At the r²SCAN level, La2Ag2Ti3O10 (I4/mmm) shows an energy offset between the first and second valence bands of 0.00 eV.
According to r²SCAN+rVV10, K2TlGdI6 (C2) has an avg. Bader vol. (K) of 22.8 Å^3, an avg. Bader vol. (Tl) of 33.5 Å^3, an avg. Bader vol. (Gd) of 18.4 Å^3 and an avg. Bader vol. (I) of 56.2 Å^3.
According to HSE, Al on Sn's site in ZnIn2SnP4 (I-42m) has a (0/-) level relative to the valence band maximum of 0.03 eV and a (0/-) level's depth below the conduction band minimum of 1.42 eV.
At the r²SCAN+rVV10 level, Ac2 Cl1 I2 N1 (Ibam) (at 300 kelvin) shows a median group speed of heat-carrying modes in the direction of poorest heat conduction of 1.0 km/s and a median lifetime of the phonons responsible for heat conduction along the hardest heat-flow direction of 11 ps.
At the r²SCAN level, N8 O6 P6 Yb3 (P-3) (at 600 kelvin) shows a median group speed of heat-carrying modes in the direction of poorest heat conduction of 0.93 km/s and a median lifetime of the phonons responsible for heat conduction along the hardest heat-flow direction of 0.54 ps.
According to GGA-PBEsol, hafnium diselenide (HfSe2) (Fddd) has a formation energy per atom of -1.27 eV/atom.
At the r²SCAN level, Mg1 Ru2 Sc3 (P4/mmm) shows an unscreened free-carrier plasma energy ħω_p of 4.69 eV, a minimum unscreened plasma energy over polarizations of 4.47 eV, an energy of the lowest-lying plasmon of 11.75 eV, a solar absorptivity of the opaque material of 44 %, a visible transmittance T_vis at a film thickness of 10 nm of 29 % and a spectral width of the hyperbolic regime of 0.00 eV.
According to HSE, AgCu2Bi4 (R-3m) (at 6 GPa) has a volume of 22.9 Å³/atom.
According to PET-OMat-S (machine-learned potential), Al2 Au3 Ga1 Hf3 Zn3 (P-1) has a formation energy per atom of -0.38 eV/atom.
According to HSE, the Cu self-interstitial in 2H-YCuO2 (P63/mmc) (remark: further charges may be stable) has a (+/0) level relative to the valence band maximum of 2.81 eV and a (+/0) level's depth below the conduction band minimum of 1.14 eV.
According to r²SCAN+rVV10, Cl8 Mg3 Sr1 (R-3m) has an absolute value of eQV_zz/h at the magnesium nucleus of 1.46 MHz and a highest NQR transition frequency for Mg of 0.436 MHz.
According to r²SCAN, gadolinium scandate (GdScO3) (R-3) (at 600 kelvin) has a 100 × F_cubic/F_harmonic at classical thermal displacements of 20, a Γ_4ph as a percentage of Γ_total for heat-carrying phonons of 7 and a tunnelling contribution as a percentage of thermal conductivity of 16.
At the r²SCAN level, Cd1 S4 Tb2 (Pnma) shows a volume of 25.4 Å³/atom.
According to PET-OMat-S (machine-learned potential), ScRhAuSn (I-4m2) has a stiffness matrix element C11 of 151.1 GPa, a stiffness matrix element C12 of 87.31 GPa, a stiffness matrix element C13 of 119.3 GPa, a stiffness matrix element C33 of 132.5 GPa and a stiffness matrix element C44 of 44.15 GPa.
At the HSE level, Cr3 Ga1 Mn2 S8 (R-3m) shows a calculated VBM–CBM gap of 1.80 eV.
At the r²SCAN+SOC level, electrons in wurtzite-derived beryllium silicon nitride shows a maximum PF/τ at 300 K with a Seebeck coefficient of at least 100 μV/K in magnitude of 6.1 ×10¹⁰ W/(m K² s) and a maximum PF/τ at 600 K with a Seebeck coefficient of at least 100 μV/K in magnitude of 22 ×10¹⁰ W/(m K² s).
According to r²SCAN+rVV10, against HSE06's band edges, the H interstitial in ordered CuIn0.5Ga0.5TeSe (C2) has a deepest defect transition level, from the nearer of the VBM and CBM of 0.37 eV, a donor level below the CBM of 0.37 eV, an acceptor level above the VBM of 0.61 eV and a H⁺ interstitial formation energy at the valence band edge of 1.23 eV.
At the PBEsol+SOC level, Si1 W1 (P4/nmm) shows an electrical resistivity along the a axis at 300 K of 17 uOhm cm and a ρc(300 K) of 17 uOhm cm.
According to HSE06+SOC, As2 Bi1 S4 (P1) has a Seebeck coefficient S of the undoped material at 900 K of -161 uV/K.
According to r²SCAN+U, FeV2O5 (Cmcm) has a stiffness coefficient c11 of 363 GPa, a stiffness coefficient c12 of 161 GPa, a stiffness coefficient c13 of 136 GPa, a stiffness coefficient c22 of 299 GPa, a stiffness coefficient c23 of 108 GPa and a stiffness coefficient c33 of 279 GPa.
According to r²SCAN+rVV10, germanium selenide (GeSe) (R-3m) (at 300 kelvin) has a median group speed of heat-carrying modes in the direction of poorest heat conduction of 1.3 km/s and a median lifetime of the phonons responsible for heat conduction along the hardest heat-flow direction of 66 ps.
According to r²SCAN, Sr5Pa5O18 (P-1) has a ρλ product along the least favorable axis of 437 ×10⁻¹⁶ Ω m² and a degree of transport spin polarisation of -88 %.
At the r²SCAN+U level, O16 V9 Zn3 (C2) shows a Pugh ratio (K/G) of 2.79, a longitudinal speed of sound of 7.45 km/s, a transverse wave speed cT of 3.67 km/s, an average sound velocity of 4.12 km/s, a Debye characteristic temperature of 557 K and a κL,min of 1.7 W/m·K.
According to r²SCAN+U, Cl8 Na2 Ni3 (R-3m) has an avg. Bader vol. (Na) of 9.5 Å^3, an avg. Bader vol. (Ni) of 10.3 Å^3 and an avg. Bader vol. (Cl) of 28.2 Å^3.
According to r²SCAN+rVV10 shifted to the HSE06 gap, Fr2 Na1 Sb1 (P63/mmc) has a n(0) of 2.75, a high-frequency relative permittivity of 7.54, a real refractive index (589 nm) of 2.94, a long-wavelength refractive-index anisotropy of 0.109, a birefringence at 589 nm of 0.729 and a direct optical absorption onset E_onset at 1 μm⁻¹ of 0.98 eV.
According to r²SCAN with HSE06 band edges, the O self-interstitial in B2 Mg1 O6 Sn1 (R-3) (under the most favorable growth conditions for the defect) (remark: further charges may be stable) has a formation energy in the +2 charge state with the Fermi level at the valence band maximum of 2.73 eV, a formation energy in the +1 charge state with the Fermi level at the valence band maximum of 2.88 eV, a formation energy in the 0 charge state with the Fermi level at the valence band maximum of 3.90 eV, a formation energy in the -1 charge state with the Fermi level at the valence band maximum of 7.60 eV and a formation energy in the -2 charge state with the Fermi level at the valence band maximum of 11.16 eV.
At the GGA-PBEsol level, ordered In0.6Al0.4P (R3m) ((11-20) biaxial strain, ε = -3%) shows a direction-averaged hole mass mh (harmonic mean) of 0.252 m0, a strain energy of 18.97 meV per atom and an average in-plane normal stress (+ tensile, − compressive) of -4.377 GPa.
At the r²SCAN level, C1 Sb1 Sn1 Y4 (Cmcm) shows a shortest Y–C distance of 2.40 Å, a shortest Y–Sn distance of 3.14 Å and a shortest Y–Sb distance of 3.16 Å.
According to r²SCAN, 2H-AuAlO2 has a formation energy relative to the convex hull of 15 meV per atom, a cohesive energy per atom of 5.26 eV/atom, a volumetric mass density of 9.55 g cm⁻³ and a formation energy with SOC of -2.082 eV/atom.
According to r²SCAN+U, the V 2p3/2 core level of VP2O7 (P21) has a BE relative to the VBM of 516.34 eV.
According to r²SCAN+U, Fe1 In3 O10 Ti2(1 0 0) (P21) (O-terminated, with O and 2 O beneath, from the bulk band edges) has a surface ionisation energy of 6.66 eV.
According to r²SCAN+rVV10, BiCdO2Br (P21/m) has a density-of-states mass of conduction electrons of 0.55 m0, an effective density of states for electrons at T = 300 K of 1e+19 cm^-3, an energy distance from the lowest conduction band to the next of 0.98 eV, an effective hole mass of 1.8 m0, a valence-band density-of-states effective mass of 3.0 m0 and a NV (300 K) of 1.3e+20 cm^-3.